Calculated properties

intermetallic SrPd4Ga6 in P-6m2, hexagonal by r2SCAN meta-GGA -> principal EFG component V_zz at the Sr site -3.39 ×10²¹ V/m², η of the EFG at Sr 0.00, unsigned quadrupole coupling constant (QCC) of Sr 25.0 MHz, highest nuclear quadrupole resonance frequency of strontium 4.17 MHz
strontium nickel fluoride Sr2NiF7 in P21/c, monoclinic by r2SCAN+U -> principal EFG component V_zz at the Ni site -12.2 ×10²¹ V/m², η of the EFG at Ni 0.35, unsigned quadrupole coupling constant (QCC) of Ni 47.6 MHz, highest nuclear quadrupole resonance frequency of nickel 24.3 MHz
BiCdS2Cl in Pnma, orthorhombic by r2SCAN meta-GGA -> principal EFG component V_zz at the Cl site -7.22 ×10²¹ V/m², η of the EFG at Cl 0.38, unsigned quadrupole coupling constant (QCC) of Cl 14.3 MHz, highest nuclear quadrupole resonance frequency of chlorine 7.30 MHz
rubidium yttrium zinc sulfide RbYZnS3 in Cmcm, orthorhombic by r2SCAN+rVV10 -> principal EFG component V_zz at the Rb site 1.94 ×10²¹ V/m², η of the EFG at Rb 0.40, unsigned quadrupole coupling constant (QCC) of Rb 6.27 MHz, highest nuclear quadrupole resonance frequency of rubidium 3.22 MHz, principal EFG component V_zz at the Y site 3.99 ×10²¹ V/m², η of the EFG at Y 0.37
lanthanum zirconium germanide LaZrGe3 in P63/mmc, hexagonal by r2SCAN meta-GGA -> principal EFG component V_zz at the La site 3.61 ×10²¹ V/m², η of the EFG at La 0.00, unsigned quadrupole coupling constant (QCC) of La 18.0 MHz, highest nuclear quadrupole resonance frequency of lanthanum 3.85 MHz, principal EFG component V_zz at the Zr site -4.00 ×10²¹ V/m², η of the EFG at Zr 0.00
Ca5TiSn4(BO3)10 in P-1, triclinic by r2SCAN meta-GGA -> principal EFG component V_zz at the Ti site -0.85 ×10²¹ V/m², η of the EFG at Ti 0.86, unsigned quadrupole coupling constant (QCC) of Ti 5.06 MHz, highest nuclear quadrupole resonance frequency of titanium 0.999 MHz
potassium zinc arsenide KZnAs in P-6m2, hexagonal by r2SCAN+rVV10 -> principal EFG component V_zz at the K site -1.63 ×10²¹ V/m², η of the EFG at K 0.00, unsigned quadrupole coupling constant (QCC) of K 2.37 MHz, highest nuclear quadrupole resonance frequency of potassium 1.19 MHz, principal EFG component V_zz at the Zn site 12.7 ×10²¹ V/m², η of the EFG at Zn 0.00
scandium tungsten antimonide Sc6WSb2 in P-62m, hexagonal by r2SCAN meta-GGA -> principal EFG component V_zz at the W site 25.9 ×10²¹ V/m², η of the EFG at W 0.00, principal EFG component V_zz at the Sb site 0.95 ×10²¹ V/m², η of the EFG at Sb 0.00, unsigned quadrupole coupling constant (QCC) of Sb 12.5 MHz, highest nuclear quadrupole resonance frequency of antimony 3.75 MHz
Cs2ZrBr4Cl2 in C2/m by r2SCAN+rVV10 -> principal EFG component V_zz at the Cl site 5.40 ×10²¹ V/m², η of the EFG at Cl 0.26, unsigned quadrupole coupling constant (QCC) of Cl 10.7 MHz, highest nuclear quadrupole resonance frequency of chlorine 5.40 MHz
cubic perovskite RbPbCl3 by r2SCAN+rVV10 -> principal EFG component V_zz at the Rb site 0.00 ×10²¹ V/m², principal EFG component V_zz at the Pb site 0.00 ×10²¹ V/m², principal EFG component V_zz at the Cl site 7.37 ×10²¹ V/m², η of the EFG at Cl 0.00, unsigned quadrupole coupling constant (QCC) of Cl 14.6 MHz, highest nuclear quadrupole resonance frequency of chlorine 7.28 MHz
intermetallic Pd2PtAu2 in C2/m, monoclinic by r2SCAN meta-GGA -> principal EFG component V_zz at the Pd site -1.88 ×10²¹ V/m², η of the EFG at Pd 0.92, unsigned quadrupole coupling constant (QCC) of Pd 29.9 MHz, highest nuclear quadrupole resonance frequency of palladium 8.02 MHz
Ag5AuZn2 in Pbam by r2SCAN meta-GGA -> principal EFG component V_zz at the Zn site 0.78 ×10²¹ V/m², η of the EFG at Zn 0.05, unsigned quadrupole coupling constant (QCC) of Zn 2.30 MHz, highest nuclear quadrupole resonance frequency of zinc 0.689 MHz